Crystal  Symmetry  Theory  Result
CaAl2Se4  R-3m  HSEsol  net spin moment 0.00 μ_B/atom
SnSi2O6  C222  HSE06@PBE  calculated bandgap 5.15 eV
Th2PPo  R-3m  r2SCAN+rVV10  density 10.02 g/cm3; formation energy with respect to competing phases -19 meV per atom; cohesive energy (E_coh) 6.04 eV/atom; DOS at the Fermi level 0.75 per eV per atom
Na3YP6O18  P312  DFT (r2SCAN)  net spin moment 0.00 μ_B/atom